First-principles data

N12-SX predicts that triclinic Se2S (space group No. 1) (-3.6% biaxial strain in the (001) plane) has a calculated band gap of 2.4 eV.